Simulation summary

β-Nb2C [P-31m] / AM05 / cell volume per atom: 13.7 A^3/atom
Co2PtNi3 [P3m1] / PBEsol / cell volume per atom: 11.5 A^3/atom